Calculated properties

Ga$_3$Al$_2$N$_4$P (space group Cm, monoclinic), (010) plane strained biaxially by +1% / PBEsol / wavenumber of the lowest-lying optical phonon at the Brillouin zone centre (negative if imaginary): 102.7 1/cm
YNbRh$_2$Bi$_2$ (space group Pmn2$_1$, orthorhombic) / r2SCAN / c$_V$(298 K): 0.178 J/g·K
PbC$_4$O$_4$ (space group I4$_1$/amd, tetragonal) / r2SCAN / C–C nearest-neighbor distance: 1.21 Å / C–O nearest-neighbor distance: 1.26 Å / Pb–O nearest-neighbor distance: 2.58 Å
C$_{12}$H$_{12}$Br$_2$CdN$_2$ (space group C2/c, monoclinic) / r2SCAN+rVV10 / E$_{form}$: -0.16 eV atom⁻¹
MgZrTe$_2$ (space group P6$_3$/mmc, hexagonal) / optB88-vdW / mean atomic volume: 26.0 Å^3/atom
Ag$_2$TiO$_3$ (space group C2/c, monoclinic), (110) slab, terminated by a half-occupied layer of Ag over O / r2SCAN / onset of empty surface states below the bulk CB edge: 0.24 eV / average surface stress (f$_{xx}$ + f$_{yy}$)/2 (positive in tension): 0.2 N/m
La$_4$ScAg$_5$ (space group P4/mmm, tetragonal) / r2SCAN / real part of the dielectric function at 633 nm: -3.8 / Im(ε) at 633 nm: 10
CaPb$_2$BiAuS$_5$ (space group Cm, monoclinic) / HSE06 with spin-orbit coupling / HSE06 band-gap energy (SOC included): 1.05 eV / HSE06 spin splitting at the valence band maximum: 75 meV / CBM spin splitting (HSE06): 186 meV / linear-in-k spin-splitting parameter of the conduction band edge from HSE06: 1.36 eV Å / relative weight of the Rashba component in the HSE06 conduction-band-edge spin texture: 79 % / HSE06 single-axis weight of the spin polarisation at the bottom of the conduction band: 79 %
Cu$_4$Si (space group I4/m, tetragonal), [110] axis strained uniaxially by -1% / PET-OMat-S (machine-learned potential) / mean atomic volume: 11.9 Å^3/atom
SnNb$_2$O$_6$ (space group R3m, rhombohedral) / r2SCAN shifted to the HSE06 gap / direct-transition absorption onset at α = 1 × 10⁴ cm⁻¹: 3.18 eV / calculated absorption onset energy minus bandgap: 0.03 eV / direct-transition absorption onset at α = 10 × 10⁴ cm⁻¹: 4.35 eV / α$_{dir}$(589 nm): 0.00 per μm / ideal solar cell efficiency for a 0.5 μm thick absorber with direct absorption only: 1.8 %
I4/m Nb5Te4(100) on Fm-3m CeO2(110) / r2SCAN+rVV10 (remark: this method failed a lab check: work of separation) / work of separation W$_{sep}$: 0.707 J m-2
amorphous La-Zr-O (cation ratio La:Zr = 95:5) / r2SCAN+rVV10 (remark: a learned potential made the glass) / harmonic heat capacity at 500 K: 0.369 J/g·K / harmonic heat capacity at 600 K: 0.376 J/g·K
FeAl (space group Imma, orthorhombic) / r2SCAN / CIE 1976 lightness: 74 / redness (a*): 0.00 / CIELAB b*: 1 / metric chroma C*$_{ab}$: 1
Mg$_2$NiIr (space group P4/mmm, tetragonal) / r2SCAN / net spin moment: 0.00 μ_B/atom
cubic GaAs, (331) slab / r2SCAN+rVV10 (remark: may be polar) / surface energy per unit area: 1.13 J m-2; vs expt.: GaAs (zinc-blende, F-43m): surface energy 0.86 J/m² ((110) face)
TiFeRhAl (space group F$\bar{4}$3m, cubic) / r2SCAN / ion-clamped dielectric constant: 35.8 / ε$_{ion}$: 18.2 / refraction index: 5.99 / double refraction: 0.000 / normal-incidence reflectance below the band gap: 0.509 / electronic polarizability: 11.4 Å³ per formula unit
PdCoAu6 (space group I4/mmm) / PET-OMat-S (machine-learned potential) (remark: without LO-TO splitting) / highest-frequency Γ mode without LO–TO splitting: 178 1/cm
NaLiLa$_2$S$_4$ (space group Imma, orthorhombic) / HSE06 / calculated bandgap: 3.16 eV
Cu$_2$IrIn (space group P4/mmm, tetragonal) / r2SCAN / unsigned quadrupole coupling constant (QCC) of In: 235 MHz / frequency of the uppermost In NQR line: 39.2 MHz
Y$_2$HfNi$_9$ (space group R$\bar{3}$m, rhombohedral) / r2SCAN / average QTAIM charge of Y: 1.51 e / average QTAIM charge of Hf: 1.67 e / average QTAIM charge of Ni: -0.52 e
CoRuIr$_6$ (space group P4/mmm, tetragonal) / r2SCAN (remark: metallic, and in good metals electrons carry most of the heat) / Pugh's ductility index (B/G): 1.56 / P-wave velocity V$_P$: 5.67 km/s / shear wave velocity: 3.33 km/s / average acoustic velocity: 3.70 km/s / Debye temperature (Θ$_D$): 459 K / κ$_L$,min: 1.2 W/m·K
In$_6$ReO$_{12}$ (space group R$\bar{3}$, rhombohedral) / r2SCAN (remark: the magnetic order is undecided) / net spin moment: 0.05 μ_B/atom
C$_{14}$H$_{24}$N$_2$NiO$_{15}$P$_4$ (space group C2/c, monoclinic), (001) plane strained biaxially by -2% / r2SCAN / net spin moment: 0.03 μ_B/atom
Nb$_3$Mo$_2$Ir (space group Cmmm, orthorhombic) / r2SCAN / C44: 83.3 GPa / C55: 86.1 GPa / C66: 153 GPa
Co$_{15}$AgB$_{16}$ (space group Cm, monoclinic), dilute Ag dopant / r2SCAN / dopant solution energy: 3.03 eV / dissolution energy per dopant atom at saturation: 3.03 eV / dopant relaxation volume: 7.3 Å³
CsNiF$_3$ (space group R$\bar{3}$m, rhombohedral), (10$\bar{1}$1) slab, terminated by Cs over F and, on the other side, terminated by CsF over Cs / r2SCAN+U / averaged surface energy E$_{surf}$: 0.33 J m-2 / offset of occupied surface levels above the VB edge: 0.19 eV / onset of empty surface states below the bulk CB edge: 0.76 eV / mean tensile surface stress averaged over in-plane directions: 0.3 N/m
K2OsBr6 (space group C2/m), (001) surface, 5.9 Å film / PBEsol / calculated bandgap: 0.00 eV
Nb$_6$VIn (space group Pm$\bar{3}$, cubic) / r2SCAN / bulk modulus B: 166 GPa
LaSc$_5$O$_9$ (space group Cm, monoclinic) / PBEsol (remark: without LO-TO splitting) / highest-frequency Γ mode without LO–TO splitting: 664 1/cm
cubic Y$_2$O$_3$(110) covered by hexagonal Hf$_2$S(0001) / r2SCAN+rVV10 (remark: this method failed a lab check: work of separation) / work of separation W$_{sep}$: 1.76 J m-2
tetragonal BaTiO$_3$ (space group P4mm, tetragonal), Mo in an interstitial position ($\mathrm{Mo_{i}}$) / HSE06 (remark: further charges may be stable; By its imaginary polar vibration the perfect crystal would distort at 0 K, and these numbers are for the undistorted form) / ε(2+/1+) − E$_v$: 2.90 eV / E$_c$ − ε(2+/1+): 0.45 eV
Y3MnC3 (space group Cmcm) / r2SCAN / volumetric mass density: 5.32 g/cc